gamma-PdCl$_2$ (P2$_1$/c, monoclinic) by r2SCAN+rVV10 → average electron effective mass 0.70 mₑ
Al3GaSe6 (Cm), +1.5% biaxial strain in the (001) plane by DFT (PBEsol) → average electron effective mass 0.40 mₑ
V$_4$CrFeO$_{12}$ (C2, monoclinic) by r2SCAN+U → average electron effective mass 3.70 mₑ
CO$_2$ (P2$_1$/c, monoclinic) by r2SCAN meta-GGA (remark: doubtful) → average electron effective mass 1.40 mₑ
Ga$_2$Ca$_3$O$_6$ (R$\bar{3}$c, rhombohedral) by DFT (PBEsol) → average electron effective mass 0.47 mₑ
SnPb$_2$HgS$_4$ (C2/m, monoclinic) by r2SCAN meta-GGA (remark: doubtful: the gap is so narrow that the bands may be inverted) → average electron effective mass 0.25 mₑ
C$_7$H$_{15}$ClN$_2$O (P2$_1$, monoclinic) by r2SCAN+rVV10 → average electron effective mass 3.60 mₑ
AsS$_2$ (C2/m, monoclinic) by rev-vdW-DF2 → average electron effective mass 0.47 mₑ
LaCuPI (R-3m) by r2SCAN+rVV10 → average electron effective mass 0.83 mₑ
La$_2$Te$_2$S (R$\bar{3}$m, rhombohedral), -3% (0001) biaxial strain by r2SCAN+D3(BJ) → average electron effective mass 0.47 mₑ
K$_2$SnS$_2$O$_8$ (R$\bar{3}$m, rhombohedral) by r2SCAN meta-GGA → average electron effective mass 1.20 mₑ
Gd$_5$As$_2$O$_{10}$Cl (C2/m, monoclinic) by r2SCAN meta-GGA → average electron effective mass 2.40 mₑ
(NH4)2Mn3(P2O7)2·2H2O (P21/c) by r2SCAN+U+rVV10 → average electron effective mass 0.49 mₑ
FeBaO$_2$Br (C2/m, monoclinic) by r2SCAN+U → average electron effective mass 30.00 mₑ
C8H9F8N4NiP (C2/c) by r2SCAN+rVV10 → average electron effective mass 9.80 mₑ
Zn$_4$MgS$_4$Se (Imm2, orthorhombic) by r2SCAN meta-GGA → average electron effective mass 0.20 mₑ
MoWSr$_2$O$_8$ (I$\bar{4}$, tetragonal) by DFT (PBEsol) (remark: doubtful) → average electron effective mass 2.88 mₑ
AcSb5O12 (R-3m) by r2SCAN meta-GGA → average electron effective mass 1.40 mₑ
C$_{18}$H$_{20}$Cu$_2$I$_2$N$_2$O$_4$S$_2$ (P$\bar{1}$, triclinic) by r2SCAN+rVV10 → average electron effective mass 7.10 mₑ
ZnCaO$_2$ (Pmmn, orthorhombic), -2.4% (001) biaxial strain by vdW-DF2 → average electron effective mass 0.34 mₑ
CuGeO$_3$ (P2$_1$/c, monoclinic) by r2SCAN meta-GGA → average electron effective mass 9.40 mₑ
Cs3La2CeS6 (C2/m) by r2SCAN+rVV10 → average electron effective mass 0.63 mₑ
SnRbCl$_3$ (Amm2, orthorhombic) by rev-vdW-DF2 → average electron effective mass 0.40 mₑ
ZnGa2O4 (Imma) by HISS → average electron effective mass 0.30 mₑ
SrSnIrO6 (P-31c) by r2SCAN meta-GGA → average electron effective mass 2.10 mₑ
PbCdTe$_2$ (R3m, rhombohedral) by HSE06 hybrid DFT → average electron effective mass 0.49 mₑ
SrSF (C2/m, monoclinic) by r2SCAN meta-GGA → average electron effective mass 3.70 mₑ
FeLiSi$_2$O$_6$ pyroxene (P2$_1$/c, monoclinic) by r2SCAN+U → average electron effective mass 29.00 mₑ
ZnCaBaP$_2$ (Cmc2$_1$, orthorhombic) by r2SCAN meta-GGA → average electron effective mass 0.34 mₑ
NaCs$_3$Te$_4$ (Immm, orthorhombic) by SCAN+rVV10 → average electron effective mass 0.28 mₑ
Pt$_2$K$_4$Se$_3$S (C2, monoclinic) by r2SCAN+SOC → average electron effective mass 0.60 mₑ
PmCsGeBr$_6$ (P312, trigonal) by r2SCAN+rVV10 → average electron effective mass 1.90 mₑ